Calculated properties

We ran LC-ωPBE on AuIn₃As₂Te₂ (space group P4̄m2, tetragonal) and found that its atomic volume is 29.1 Å³ per atom. When Li₃Y₃Pd₂PtSi₃ (space group Cc, monoclinic) is calculated with PET-OMAD-S (machine-learned potential), the B0 is 101 GPa.